DFT results

r²SCAN gives Nb3Al2C (P4132) (calculated at 300 K) a median phonon mean free path for heat conduction of 62 nm, a median velocity of the phonons responsible for heat conduction of 4.0 km/s and a thermal-conductivity-weighted median phonon lifetime of 17 ps.

r²SCAN gives CaCuPuSe3 (Cmcm) a magnetic moment per atom of 0.83 Bohr magnetons per atom.

r2SCAN+rVV10 predicts that In3AsSe3 (Cm) (calculated at 300 K) has a third-order anharmonic force in classically sampled thermal configurations as a percent of the harmonic force of 19, a percentage contribution of four-phonon processes to the scattering of heat-carrying phonons of 32 and a Wigner coherence term as a percentage of total κL of 3.

r²SCAN predicts that Sc4Rh5Zn (P4/mmm) has a shear elastic modulus of 70.0 GPa, an E-modulus of 183 GPa, a Poisson's ratio (μ) of 0.31, a mass per unit volume of 7.97 g/cc, a B of 157 GPa and a universal elastic anisotropy (AU) of 0.05.

r²SCAN gives Na3TbHo2S6 (C2/m) (remark: 4f levels left out) a hull distance of 0.0 meV per atom and a mass per unit volume of 4.61 g/cc.

r2SCAN+D3(BJ) gives MgSiAsP (I212121) (remark: doubtful: it includes the strain energy of another functional's geometry) a formation energy of -0.46 eV per atom.

r²SCAN gives Ti3P-type La3Ge a Vzz(Ge) of -2.38 ×10²¹ V/m², a germanium electric field gradient (EFG) asymmetry parameter of 0.34, a magnitude of e²qQ/h at the Ge site of 11.3 MHz and a highest pure quadrupole resonance frequency of germanium of 1.86 MHz.

r2SCAN+rVV10 with HSE06 band edges predicts that a film of bct indium (110) on orthorhombic lead bromide (100) (remark: this method failed a lab check: a barrier's change between two metals on one substrate) has an electron injection barrier of 0.763 eV and a hole injection barrier of 2.75 eV.